[r²SCAN+rVV10] K3Er2YS6 (C2/m): shortest Er–S bond length = 2.73 Å, shortest Y–S bond length = 2.75 Å, shortest K–S bond length = 3.14 Å
[r²SCAN] Ru2MoGa (P4/mmm): shortest Ru–Ga bond length = 2.59 Å, shortest Ru–Mo bond length = 2.67 Å
[r²SCAN+rVV10] tetragonal Ra2IBrF2 (P4mm): shortest Ra–F bond length = 2.73 Å, shortest Br–F bond length = 3.50 Å, shortest Ra–I bond length = 3.60 Å
[r²SCAN+rVV10] rhombohedral Th2H2SeS2 (R-3m): shortest Th–H bond length = 2.33 Å, shortest Th–S bond length = 2.77 Å, shortest H–Se bond length = 3.01 Å
[r²SCAN+rVV10] triclinic C34H30N4S2 (P-1): shortest C–H bond length = 1.08 Å, shortest C–N bond length = 1.16 Å, smallest carbon–carbon separation d_min = 1.37 Å, shortest C–S bond length = 1.69 Å
[r²SCAN] tetragonal HfZrRh4Zn2 (P4/mmm): shortest Hf–Rh bond length = 2.70 Å, shortest Rh–Zn bond length = 2.70 Å, shortest Zr–Rh bond length = 2.71 Å
[r²SCAN] hexagonal Co5CuGe3 (P63/mcm): shortest Co–Ge bond length = 2.32 Å, smallest cobalt–cobalt separation d_min = 2.46 Å, smallest copper–copper separation d_min = 2.46 Å
[r²SCAN+rVV10] orthorhombic SrLaCuSe3 (Pnma): shortest Cu–Se bond length = 2.43 Å, shortest La–Se bond length = 3.06 Å, shortest Sr–Se bond length = 3.08 Å
[r²SCAN] rhombohedral Sc4Pd2Cu (R-3m): shortest Sc–Pd bond length = 2.78 Å, shortest Sc–Cu bond length = 2.82 Å
[r²SCAN] tetragonal VMoRh6 (P4/mmm): smallest rhodium–rhodium separation d_min = 2.67 Å, shortest V–Rh bond length = 2.68 Å, shortest Mo–Rh bond length = 2.69 Å
[r²SCAN] orthorhombic NbRhPt4 (Cmmm): shortest Nb–Pt bond length = 2.71 Å, shortest Rh–Pt bond length = 2.73 Å
[r²SCAN] monoclinic Ba2Rh2Sn2N (C2/m): shortest Rh–N bond length = 1.86 Å, shortest Rh–Sn bond length = 2.64 Å, shortest Ba–N bond length = 2.97 Å
[r²SCAN] orthorhombic NbVNi (Imma): smallest vanadium–vanadium separation d_min = 2.40 Å, shortest V–Ni bond length = 2.46 Å, shortest Nb–Ni bond length = 2.84 Å
[r²SCAN+U] CoCrO4H2 (P-3m1): shortest O–H bond length = 1.19 Å, shortest Co–O bond length = 1.92 Å, shortest Cr–O bond length = 1.97 Å
[r²SCAN] Mg4CuGa (I422): shortest Cu–Ga bond length = 2.56 Å, shortest Mg–Cu bond length = 2.80 Å
[r²SCAN] rhombohedral Cs2Hg3CdF12 (R-3m): shortest Hg–F bond length = 2.15 Å, shortest Cd–F bond length = 2.19 Å, shortest Cs–F bond length = 3.13 Å
[r²SCAN] hexagonal Y5MgIn3 (P63/mcm): shortest Y–In bond length = 3.11 Å, shortest Y–Mg bond length = 3.25 Å, smallest yttrium–yttrium separation d_min = 3.32 Å
[r²SCAN] tetragonal Zr3Co (I-42m): shortest Zr–Co bond length = 2.63 Å
[r²SCAN] monoclinic La6Co3Cu (P21/m): shortest La–Co bond length = 2.61 Å, shortest La–Cu bond length = 3.11 Å
[r²SCAN] monoclinic Hf2ZrZn (P2/m): shortest Zr–Zn bond length = 2.85 Å, shortest Hf–Zn bond length = 2.88 Å, smallest hafnium–hafnium separation d_min = 3.08 Å
[r²SCAN+rVV10] monoclinic In2SnSbTe4 (P2/m): shortest Sb–Te bond length = 3.11 Å, shortest In–Te bond length = 3.13 Å, shortest Sn–Te bond length = 3.13 Å
[r²SCAN] tetragonal YMnRuP2 (I-4m2): smallest phosphorus–phosphorus separation d_min = 2.33 Å, shortest Mn–P bond length = 2.37 Å, shortest Ru–P bond length = 2.37 Å, shortest Y–P bond length = 3.00 Å
[r²SCAN] hexagonal Mg14ZnSn (P-6m2): shortest Mg–Zn bond length = 3.08 Å, smallest magnesium–magnesium separation d_min = 3.09 Å, shortest Mg–Sn bond length = 3.14 Å
[r²SCAN] RhPTe (Pbca): shortest Rh–P bond length = 2.35 Å, shortest P–Te bond length = 2.53 Å
[r²SCAN] monoclinic Ba2Mn2As2O (C2/m): shortest Mn–O bond length = 2.02 Å, shortest Mn–As bond length = 2.56 Å, shortest Ba–O bond length = 2.89 Å
[r²SCAN] Ag5AuZn6 (Cmmm): shortest Ag–Zn bond length = 2.70 Å, shortest Au–Zn bond length = 2.70 Å
[r²SCAN+rVV10] orthorhombic CsPdH (Cmcm): shortest Pd–H bond length = 1.73 Å, shortest Cs–H bond length = 3.08 Å
[r²SCAN+U] Cs2Cr(SO4)2·6H2O (P21/c): shortest H–O bond length = 0.98 Å, shortest S–O bond length = 1.47 Å, shortest Cr–O bond length = 2.05 Å, shortest Cs–O bond length = 3.12 Å
[r²SCAN+U+rVV10] cubic Rb2NaCrBr6 (Fm-3m): shortest Cr–Br bond length = 2.51 Å, shortest Na–Br bond length = 2.82 Å, shortest Rb–Br bond length = 3.77 Å
[r²SCAN+U+rVV10] triclinic Tl2SrCrCl6 (P-1): shortest Cr–Cl bond length = 2.40 Å, shortest Sr–Cl bond length = 2.83 Å, shortest Tl–Cl bond length = 3.19 Å
[r²SCAN] tetragonal Fe3Rh2Pt (P4/mmm): shortest Fe–Rh bond length = 2.57 Å, shortest Fe–Pt bond length = 2.67 Å
[r²SCAN] monoclinic AgHfGeO5 (C2/c): shortest Ge–O bond length = 1.73 Å, shortest Hf–O bond length = 2.05 Å, shortest Ag–O bond length = 2.13 Å